According to r2SCAN, ErTc2 (space group P63/mmc) has a permittivity at 633 nm (ε1) of -8.6 and a permittivity at 633 nm (ε2) of 29.
At the r2SCAN level, BaPdIn2Si (space group I4mm, tetragonal) shows a permittivity at 633 nm (ε1) of 2.2 and a permittivity at 633 nm (ε2) of 22.
According to r2SCAN, Au (space group I4/mmm, tetragonal) has a permittivity at 633 nm (ε1) of -8.9 and a permittivity at 633 nm (ε2) of 4.0.
According to r2SCAN, ordered CaZn2Ga1.5Al0.5 (space group P-4m2, tetragonal) has a permittivity at 633 nm (ε1) of 2.2 and a permittivity at 633 nm (ε2) of 22.
At the r²SCAN+rVV10 level, AgGeTe2 (space group Pmn21) shows a permittivity at 633 nm (ε1) of 6.9 and a permittivity at 633 nm (ε2) of 7.7.
At the r2SCAN level, SrZn2Si2 (space group P4/nmm) shows a permittivity at 633 nm (ε1) of 15 and a permittivity at 633 nm (ε2) of 13.
According to r2SCAN, Ir2Al3 (space group P-3m1, trigonal) has a permittivity at 633 nm (ε1) of -7.2 and a permittivity at 633 nm (ε2) of 15.
At the r2SCAN level, Zr2NbB6 (space group P6/mmm, hexagonal) shows a permittivity at 633 nm (ε1) of 1.6 and a permittivity at 633 nm (ε2) of 15.
At the r2SCAN level, La5Ag3 (space group P63/mcm, hexagonal) shows a permittivity at 633 nm (ε1) of -12 and a permittivity at 633 nm (ε2) of 16.
According to r2SCAN, Ba2Pd5Au12 (space group R-3m) has a permittivity at 633 nm (ε1) of -1.2 and a permittivity at 633 nm (ε2) of 17.
According to r2SCAN, K2Pd3Ag (space group R-3m, rhombohedral) has a permittivity at 633 nm (ε1) of -0.33 and a permittivity at 633 nm (ε2) of 15.
According to r2SCAN, ZrNiCu (space group Cmcm, orthorhombic) has a permittivity at 633 nm (ε1) of -0.57 and a permittivity at 633 nm (ε2) of 19.
According to r2SCAN, CaZn2Al2 (space group P4/nmm, tetragonal) has a permittivity at 633 nm (ε1) of 4.7 and a permittivity at 633 nm (ε2) of 22.
At the r2SCAN level, SrAl2Sn2 (space group P-3m1, trigonal) shows a permittivity at 633 nm (ε1) of 20 and a permittivity at 633 nm (ε2) of 16.
At the r2SCAN level, LaMg2Sn2 (space group I4/mmm, tetragonal) shows a permittivity at 633 nm (ε1) of -0.12 and a permittivity at 633 nm (ε2) of 18.
At the r2SCAN level, ordered W0.5Mo0.5Ni3 (space group Pmm2, orthorhombic) shows a permittivity at 633 nm (ε1) of 11 and a permittivity at 633 nm (ε2) of 42.
At the r2SCAN level, Hf3Zr3AlSb2 (space group P-62m, hexagonal) shows a permittivity at 633 nm (ε1) of -3.4 and a permittivity at 633 nm (ε2) of 23.
According to r2SCAN, TaCoRu2 (space group P4/mmm, tetragonal) has a permittivity at 633 nm (ε1) of 4.0 and a permittivity at 633 nm (ε2) of 31.
At the r2SCAN level, Sr2GaSi (space group P21/m, monoclinic) shows a permittivity at 633 nm (ε1) of 7.9 and a permittivity at 633 nm (ε2) of 16.
According to r2SCAN, MoMn4Ru (space group F-43m) has a permittivity at 633 nm (ε1) of 4.7 and a permittivity at 633 nm (ε2) of 32.
According to r2SCAN, TbPtGe2 (space group Immm, orthorhombic) has a permittivity at 633 nm (ε1) of 5.6 and a permittivity at 633 nm (ε2) of 20.
According to r2SCAN, Ba2Ir2Ga5 (space group P4/mmm, tetragonal) has a permittivity at 633 nm (ε1) of 9.5 and a permittivity at 633 nm (ε2) of 11.
According to r2SCAN, ZrFeNiSi2 (space group I-4m2, tetragonal) has a permittivity at 633 nm (ε1) of 2.1 and a permittivity at 633 nm (ε2) of 16.
At the r2SCAN level, Ti4Ni2C (space group Fd-3m, cubic) shows a permittivity at 633 nm (ε1) of 10 and a permittivity at 633 nm (ε2) of 15.